Cu3Si (tricopper silicide) (Pm-3m) was studied in r2SCAN, where its vib. free energy (50 K) equals 34 meV/atom, its vib. free energy (100 K) equals 31 meV/atom, its vib. free energy (200 K) equals 15 meV/atom, its vib. free energy (298 K) equals -12 meV/atom, its vib. free energy (600 K) equals -136 meV/atom and its vib. free energy (1000 K) equals -361 meV/atom.

Within r2SCAN+U, fayalite (iron orthosilicate) is found to have a vib. free energy (50 K) of 76 meV/atom, a vib. free energy (100 K) of 75 meV/atom, a vib. free energy (200 K) of 67 meV/atom, a vib. free energy (298 K) of 52 meV/atom, a vib. free energy (600 K) of -28 meV/atom and a vib. free energy (1000 K) of -188 meV/atom.

Within r2SCAN+U, La2BiNiO6 (P2_1/c) is found to have a vib. free energy (50 K) of 47 meV/atom, a vib. free energy (100 K) of 44 meV/atom, a vib. free energy (200 K) of 31 meV/atom, a vib. free energy (298 K) of 8 meV/atom, a vib. free energy (600 K) of -101 meV/atom and a vib. free energy (1000 K) of -303 meV/atom.

BaRh2Ge4S6 (Pbca) was studied in r2SCAN, where its vib. free energy (50 K) equals 40 meV/atom, its vib. free energy (100 K) equals 37 meV/atom, its vib. free energy (200 K) equals 22 meV/atom, its vib. free energy (298 K) equals -2 meV/atom, its vib. free energy (600 K) equals -119 meV/atom and its vib. free energy (1000 K) equals -332 meV/atom.

Within r2SCAN+rVV10, NbOCl3 (niobium oxytrichloride) (P-42_1m) is found to have a vib. free energy (50 K) of 44 meV/atom, a vib. free energy (100 K) of 40 meV/atom, a vib. free energy (200 K) of 23 meV/atom, a vib. free energy (298 K) of -5 meV/atom, a vib. free energy (600 K) of -128 meV/atom and a vib. free energy (1000 K) of -348 meV/atom.

CrNb4S8 (P6_3/mmc) was studied in r2SCAN, where its vib. free energy (50 K) equals 50 meV/atom, its vib. free energy (100 K) equals 48 meV/atom, its vib. free energy (200 K) equals 38 meV/atom, its vib. free energy (298 K) equals 19 meV/atom, its vib. free energy (600 K) equals -78 meV/atom and its vib. free energy (1000 K) equals -266 meV/atom.

Within r2SCAN+rVV10, PbFCl-type calcium hydride bromide is found to have a vib. free energy (50 K) of 76 meV/atom, a vib. free energy (100 K) of 73 meV/atom, a vib. free energy (200 K) of 58 meV/atom, a vib. free energy (298 K) of 35 meV/atom, a vib. free energy (600 K) of -69 meV/atom and a vib. free energy (1000 K) of -258 meV/atom.

Y(ClO4)3 (P6_3/m) was studied in r2SCAN, where its vib. free energy (50 K) equals 94 meV/atom, its vib. free energy (100 K) equals 92 meV/atom, its vib. free energy (200 K) equals 81 meV/atom, its vib. free energy (298 K) equals 65 meV/atom, its vib. free energy (600 K) equals -17 meV/atom and its vib. free energy (1000 K) equals -176 meV/atom.

Within r2SCAN, β-ruthenium tetraphosphide (P-1) is found to have a vib. free energy (50 K) of 61 meV/atom, a vib. free energy (100 K) of 60 meV/atom, a vib. free energy (200 K) of 53 meV/atom, a vib. free energy (298 K) of 38 meV/atom, a vib. free energy (600 K) of -46 meV/atom and a vib. free energy (1000 K) of -214 meV/atom.

Within r2SCAN, Si3C (P-4m2) is found to have a vib. free energy (50 K) of 78 meV/atom, a vib. free energy (100 K) of 77 meV/atom, a vib. free energy (200 K) of 71 meV/atom, a vib. free energy (298 K) of 60 meV/atom, a vib. free energy (600 K) of -10 meV/atom and a vib. free energy (1000 K) of -157 meV/atom.

RbNdP4O12 (C2/c) was studied in r2SCAN, where its vib. free energy (50 K) equals 93 meV/atom, its vib. free energy (100 K) equals 91 meV/atom, its vib. free energy (200 K) equals 82 meV/atom, its vib. free energy (298 K) equals 66 meV/atom, its vib. free energy (600 K) equals -13 meV/atom and its vib. free energy (1000 K) equals -169 meV/atom.

Within r2SCAN+rVV10, La3Pt3Bi4 (I-43d) is found to have a vib. free energy (50 K) of 14 meV/atom, a vib. free energy (100 K) of 5 meV/atom, a vib. free energy (200 K) of -29 meV/atom, a vib. free energy (298 K) of -75 meV/atom, a vib. free energy (600 K) of -261 meV/atom and a vib. free energy (1000 K) of -567 meV/atom.

SrBi2O4 (I4_1) was studied in r2SCAN, where its vib. free energy (50 K) equals 44 meV/atom, its vib. free energy (100 K) equals 40 meV/atom, its vib. free energy (200 K) equals 22 meV/atom, its vib. free energy (298 K) equals -5 meV/atom, its vib. free energy (600 K) equals -128 meV/atom and its vib. free energy (1000 K) equals -349 meV/atom.

Within r2SCAN+rVV10, CuAl5Te8 (C2) is found to have a vib. free energy (50 K) of 30 meV/atom, a vib. free energy (100 K) of 25 meV/atom, a vib. free energy (200 K) of 2 meV/atom, a vib. free energy (298 K) of -32 meV/atom, a vib. free energy (600 K) of -177 meV/atom and a vib. free energy (1000 K) of -428 meV/atom.

Within r2SCAN, Ca3MoN4 (Pmn21) is found to have a vib. free energy (50 K) of 67 meV/atom, a vib. free energy (100 K) of 66 meV/atom, a vib. free energy (200 K) of 57 meV/atom, a vib. free energy (298 K) of 41 meV/atom, a vib. free energy (600 K) of -45 meV/atom and a vib. free energy (1000 K) of -213 meV/atom.

LaCrO4(OH) (P2_1/c) was studied in r2SCAN, where its vib. free energy (50 K) equals 99 meV/atom, its vib. free energy (100 K) equals 97 meV/atom, its vib. free energy (200 K) equals 86 meV/atom, its vib. free energy (298 K) equals 68 meV/atom, its vib. free energy (600 K) equals -19 meV/atom and its vib. free energy (1000 K) equals -187 meV/atom.

Within r2SCAN, V3Sb2 (C2/m) is found to have a vib. free energy (50 K) of 33 meV/atom, a vib. free energy (100 K) of 30 meV/atom, a vib. free energy (200 K) of 12 meV/atom, a vib. free energy (298 K) of -15 meV/atom, a vib. free energy (600 K) of -144 meV/atom and a vib. free energy (1000 K) of -373 meV/atom.

RbBO2 (R-3c) was studied in r2SCAN, where its vib. free energy (50 K) equals 91 meV/atom, its vib. free energy (100 K) equals 87 meV/atom, its vib. free energy (200 K) equals 73 meV/atom, its vib. free energy (298 K) equals 52 meV/atom, its vib. free energy (600 K) equals -44 meV/atom and its vib. free energy (1000 K) equals -222 meV/atom.

Within r2SCAN, Sn2OF5 (C2/m) is found to have a vib. free energy (50 K) of 52 meV/atom, a vib. free energy (100 K) of 49 meV/atom, a vib. free energy (200 K) of 35 meV/atom, a vib. free energy (298 K) of 12 meV/atom, a vib. free energy (600 K) of -96 meV/atom and a vib. free energy (1000 K) of -297 meV/atom.

CoTi2O2(PO4)2 (P21/c) was studied in r2SCAN+U, where its vib. free energy (50 K) equals 89 meV/atom, its vib. free energy (100 K) equals 88 meV/atom, its vib. free energy (200 K) equals 81 meV/atom, its vib. free energy (298 K) equals 69 meV/atom, its vib. free energy (600 K) equals -2 meV/atom and its vib. free energy (1000 K) equals -148 meV/atom.

CuHg2GaTe4 (I-42m) was studied in r2SCAN+rVV10, where its vib. free energy (50 K) equals 18 meV/atom, its vib. free energy (100 K) equals 9 meV/atom, its vib. free energy (200 K) equals -22 meV/atom, its vib. free energy (298 K) equals -65 meV/atom, its vib. free energy (600 K) equals -242 meV/atom and its vib. free energy (1000 K) equals -536 meV/atom.

Within r2SCAN, monoclinic lead selenate is found to have a vib. free energy (50 K) of 63 meV/atom, a vib. free energy (100 K) of 59 meV/atom, a vib. free energy (200 K) of 43 meV/atom, a vib. free energy (298 K) of 20 meV/atom, a vib. free energy (600 K) of -90 meV/atom and a vib. free energy (1000 K) of -289 meV/atom.

Within r2SCAN, Na2BSO4F3 (P-1) is found to have a vib. free energy (50 K) of 86 meV/atom, a vib. free energy (100 K) of 84 meV/atom, a vib. free energy (200 K) of 74 meV/atom, a vib. free energy (298 K) of 57 meV/atom, a vib. free energy (600 K) of -28 meV/atom and a vib. free energy (1000 K) of -192 meV/atom.

Within r2SCAN+U, orthorhombic LuFeO3 (Pnma) is found to have a vib. free energy (50 K) of 62 meV/atom, a vib. free energy (100 K) of 60 meV/atom, a vib. free energy (200 K) of 50 meV/atom, a vib. free energy (298 K) of 33 meV/atom, a vib. free energy (600 K) of -57 meV/atom and a vib. free energy (1000 K) of -233 meV/atom.

LaAg3P2S8 (C2/c) was studied in r2SCAN, where its vib. free energy (50 K) equals 39 meV/atom, its vib. free energy (100 K) equals 34 meV/atom, its vib. free energy (200 K) equals 14 meV/atom, its vib. free energy (298 K) equals -16 meV/atom, its vib. free energy (600 K) equals -148 meV/atom and its vib. free energy (1000 K) equals -381 meV/atom.

Within r2SCAN+U+rVV10, Na2MoBr6 (R-3) is found to have a vib. free energy (50 K) of 21 meV/atom, a vib. free energy (100 K) of 14 meV/atom, a vib. free energy (200 K) of -13 meV/atom, a vib. free energy (298 K) of -52 meV/atom, a vib. free energy (600 K) of -215 meV/atom and a vib. free energy (1000 K) of -491 meV/atom.

BiCuS2 (Pnma) was studied in r2SCAN+rVV10, where its vib. free energy (50 K) equals 30 meV/atom, its vib. free energy (100 K) equals 25 meV/atom, its vib. free energy (200 K) equals 2 meV/atom, its vib. free energy (298 K) equals -31 meV/atom, its vib. free energy (600 K) equals -175 meV/atom and its vib. free energy (1000 K) equals -424 meV/atom.

CsK2Ho(PO4)2 (P-3m1) was studied in r2SCAN, where its vib. free energy (50 K) equals 72 meV/atom, its vib. free energy (100 K) equals 69 meV/atom, its vib. free energy (200 K) equals 56 meV/atom, its vib. free energy (298 K) equals 34 meV/atom, its vib. free energy (600 K) equals -67 meV/atom and its vib. free energy (1000 K) equals -254 meV/atom.

Within r2SCAN, Na2Cr2TiS6 (C2/m) is found to have a vib. free energy (50 K) of 41 meV/atom, a vib. free energy (100 K) of 39 meV/atom, a vib. free energy (200 K) of 26 meV/atom, a vib. free energy (298 K) of 3 meV/atom, a vib. free energy (600 K) of -110 meV/atom and a vib. free energy (1000 K) of -317 meV/atom.

Within r2SCAN, Ca4SbPO (I4mm) is found to have a vib. free energy (50 K) of 36 meV/atom, a vib. free energy (100 K) of 33 meV/atom, a vib. free energy (200 K) of 16 meV/atom, a vib. free energy (298 K) of -12 meV/atom, a vib. free energy (600 K) of -137 meV/atom and a vib. free energy (1000 K) of -363 meV/atom.

Within r2SCAN, Zr6Ni16Ge7 (Fm-3m) is found to have a vib. free energy (50 K) of 34 meV/atom, a vib. free energy (100 K) of 32 meV/atom, a vib. free energy (200 K) of 17 meV/atom, a vib. free energy (298 K) of -9 meV/atom, a vib. free energy (600 K) of -132 meV/atom and a vib. free energy (1000 K) of -353 meV/atom.

Within r2SCAN+U, AlVMoO6 (P4_2nm) is found to have a vib. free energy (50 K) of 77 meV/atom, a vib. free energy (100 K) of 76 meV/atom, a vib. free energy (200 K) of 71 meV/atom, a vib. free energy (298 K) of 58 meV/atom, a vib. free energy (600 K) of -13 meV/atom and a vib. free energy (1000 K) of -161 meV/atom.